SrSnSe2F in P4/nmm by r2SCAN → field gradient Vzz (F) 1.24 ×10²¹ V/m², field gradient's asymmetry (F) 0.00
Ti2AlN(0001) on top of hexagonal Si3N4(10-10) by r²SCAN+rVV10 with HSE06 band edges (remark: this method failed a lab check: a barrier's change between two metals on one substrate) → electron barrier 3.10 eV, hole barrier 2.69 eV
SrMg3GeN4 in I4_1/a by r2SCAN → formation energy -0.9 eV/atom
In6GaAs7 in I-4m2, Pb_In defect (site 1 of 3), 1 out of 12 by LDA (remark: doubtful: it includes the strain energy of another functional's geometry) → substitution energy 1.2 eV